Crystal & Symmetry & Method & Energy of formation [eV per atom] \\
\hline
Zr8Co2Rh & #12 & r²SCAN & -0.21 \\
Zr4C3 & #221 & r²SCAN & -0.80 \\